Crystal & Space group & Method & Result \\
\hline
Ta(NH$_{3}$)$_{3}$F$_{5}$ & P2$_{1}$/c & r2SCAN+rVV10 & distance to the convex hull 0.0 meV/atom; cohesive energy per atom 4.20 eV atom⁻¹; ρ 3.72 g/cm³; formation energy with SOC -1.521 eV atom⁻¹ \\
Sr$_{2}$Cu(AsO$_{4}$)$_{2}$ & C2/m & r²SCAN & distance to the convex hull 8 meV/atom; cohesive energy per atom 4.80 eV atom⁻¹; ρ 4.29 g/cm³ \\
CsTl$_{2}$RhF$_{6}$ & P2$_{1}$/c & r²SCAN & distance to the convex hull 29 meV/atom; cohesive energy per atom 3.70 eV atom⁻¹; ρ 6.31 g/cm³; formation energy with SOC -2.111 eV atom⁻¹ \\
AcZnPa$_{2}$N$_{5}$ & I4/mcm & r²SCAN & distance to the convex hull 0.0 meV/atom; cohesive energy per atom 6.12 eV atom⁻¹; ρ 10.78 g/cm³; formation energy with SOC -1.500 eV atom⁻¹ \\
Tl$_{2}$AgPaS$_{4}$ & P2/m & r2SCAN+rVV10 & distance to the convex hull 0.0 meV/atom; cohesive energy per atom 4.37 eV atom⁻¹; ρ 7.38 g/cm³; formation energy with SOC -0.956 eV atom⁻¹ \\
Bi4CdS7 & Cm & r2SCAN+rVV10 & distance to the convex hull 15 meV/atom; cohesive energy per atom 3.25 eV atom⁻¹; ρ 6.50 g/cm³; formation energy with SOC -0.387 eV atom⁻¹ \\
MgZnO$_{2}$ & Pmc2$_{1}$ & r²SCAN & distance to the convex hull 51 meV/atom; cohesive energy per atom 4.47 eV atom⁻¹; ρ 4.28 g/cm³ \\
monoclinic ULi$_{2}$K$_{2}$Se$_{4}$ & C2/m & r2SCAN+rVV10 & distance to the convex hull 0.0 meV/atom; cohesive energy per atom 3.98 eV atom⁻¹; ρ 4.61 g/cm³; formation energy with SOC -1.546 eV atom⁻¹ \\
CsLiHg$_{2}$Br$_{6}$ & R$\bar{3}$ & r2SCAN+rVV10 & distance to the convex hull 46 meV/atom; cohesive energy per atom 2.34 eV atom⁻¹; ρ 4.74 g/cm³; formation energy with SOC -1.052 eV atom⁻¹ \\
SrLaCuSe$_{2}$S & Cmcm & r2SCAN+rVV10 & distance to the convex hull 30 meV/atom; cohesive energy per atom 5.00 eV atom⁻¹; ρ 5.36 g/cm³ \\
Pb$_{2}$Mn$_{3}$(HPO$_{4}$)$_{2}$(PO$_{4}$)$_{2}$ & P2$_{1}$/c & r2SCAN+U & distance to the convex hull 0.0 meV/atom; ρ 4.77 g/cm³; formation energy with SOC -2.188 eV atom⁻¹ \\
SrCuHgF6 & C2 & r²SCAN & distance to the convex hull 60 meV/atom; cohesive energy per atom 3.78 eV atom⁻¹; ρ 5.83 g/cm³; formation energy with SOC -2.508 eV atom⁻¹ \\
C14H10AgN5O3S2 & P2/c, No. 13 & r2SCAN+rVV10 & distance to the convex hull 380 meV/atom; cohesive energy per atom 4.94 eV atom⁻¹; ρ 2.10 g/cm³ \\
MgSO$_{3}$ & P2$_{1}$/c & r²SCAN & distance to the convex hull 106 meV/atom; cohesive energy per atom 4.63 eV atom⁻¹; ρ 2.88 g/cm³ \\
K$_{2}$Ba$_{2}$O$_{3}$ & C2/m & r2SCAN+rVV10 & distance to the convex hull 50 meV/atom; cohesive energy per atom 4.21 eV atom⁻¹; ρ 3.99 g/cm³ \\
Ag$_{3}$CrF$_{6}$ & R$\bar{3}$c & r2SCAN+U & distance to the convex hull 26 meV/atom; ρ 5.60 g/cm³ \\